Computed values

Crystal & Space group & Functional & Remark & Total magnetic moment [μB/formula unit] \\
\hline
HgCd$_{3}$As$_{2}$I$_{3}$ & Pbca & HSE06 & - & 0.00 \\
Sn$_{2}$GeO$_{6}$ & P321 & HSE06 & - & 0.00 \\
cerous phosphate (CePO$_{4}$) & P2$_{1}$/c & B3LYP & - & 1.00 \\
YTi$_{4}$N$_{5}$ & P$\bar{1}$ & r²SCAN & - & 0.00 \\
CuMnO$_{2}$ & C2/m & r²SCAN & - & 0.00 \\
Y$_{4}$SnSb$_{2}$ & I$\bar{4}$2d & r2SCAN+rVV10 & - & 1.96 \\
MnNi$_{3}$ & P4/mmm & PBEsol & - & 0.00 \\
KIr$_{2}$HgPb$_{5}$ & I4/mcm & r²SCAN & - & 0.00 \\
Eu$_{2}$Fe$_{2}$Ge$_{2}$C & C2/m & r²SCAN & - & 13.73 \\
MgFe$_{2}$TaO$_{6}$ & R3 & r²SCAN & not the ground state & 9.0 \\
La$_{11}$AgNb$_{4}$O$_{28}$ & P1 & HSE06 & - & 0.00 \\
CaMgBr4 & P2/m & r2SCAN+rVV10 & - & 0.00 \\
RbAgBi$_{2}$O$_{4}$ & C2/m & r²SCAN & - & 0.00 \\
cerium hexaboride (CeB$_{6}$) & Pm$\bar{3}$m & revPBE+U & other calculations of this phase find no net moment & 0.79 \\
Ac$_{4}$Pb$_{3}$ & I$\bar{4}$3d & r2SCAN+rVV10 & - & 0.00 \\
Cr$_{5}$O$_{12}$ & R$\bar{3}$ & r2SCAN+U & - & 0.00 \\